Calculated properties

[rev-vdW-DF2] Cr3Si-type Nb3Al: cell volume = 140.1 Å³, number of atoms in the cell = 8
[revPBE+D3(BJ)] wurtzite CdSe (P63mc): cell volume = 113.6 Å³, number of formula units Z = 2, volume per atom = 28.39 Å³
[r2SCAN+rVV10] Na4SnW3O12 (Cc): cell volume (80 atoms) = 1196 Å³
[r2SCAN+rVV10] Ca3BiBr3 (#221): cell volume (Z = 1) = 228.1 Å³, volume per atom = 32.59 Å³